DFT results

Within DFT (r2SCAN), TiNbNi2Si4 (P4mm) is found to have a magnetisation μ0M of 0.15 T and a spin polarization ratio at the Fermi level of 8 %.

Within DFT (r2SCAN), YbRe₃O₁₂ (P6₃/m, hexagonal) is found to have a magnetisation μ0M of 0.045 T.

MnIn₂AlSe₆ (C2/c, monoclinic) was studied in r2SCAN+rVV10, where its magnetisation μ0M equals 0.19 T and its spin polarization ratio at the Fermi level equals 100 %.

KEu₂I₅ (P2₁/c, monoclinic) was studied in r2SCAN+rVV10, where its magnetisation μ0M equals 0.53 T.

Zr₂Rh₃Pd₃ (Pmmm, orthorhombic) was studied in DFT (r2SCAN), where its magnetisation μ0M equals 0.097 T and its spin polarization ratio at the Fermi level equals -9 %.

CaRh₂Cu₄ (I4/mmm, tetragonal) was studied in DFT (r2SCAN), where its magnetisation μ0M equals 0.13 T and its spin polarization ratio at the Fermi level equals -4 %.

Within DFT (r2SCAN), Zr₂FeZn (P4/mmm, tetragonal) is found to have a magnetisation μ0M of 0.061 T and a spin polarization ratio at the Fermi level of 13 %.

Li2PaSnCl8 (P-1) was studied in r2SCAN+rVV10, where its magnetisation μ0M equals 0.036 T.

Y₂NpO₆ (Immm, orthorhombic) was studied in DFT (r2SCAN), where its magnetisation μ0M equals 0.10 T.

Ni17S18 (R-3m) was studied in DFT (r2SCAN), where its magnetisation μ0M equals 0.036 T and its spin polarization ratio at the Fermi level equals 18 %.

Rb₂KMnF₆ (I4/m, tetragonal) was studied in r2SCAN+U, where its magnetisation μ0M equals 0.27 T.

ScMo₂Fe₉ (R3̄m, rhombohedral) was studied in DFT (r2SCAN), where its magnetisation μ0M equals 1.49 T and its spin polarization ratio at the Fermi level equals 25 %.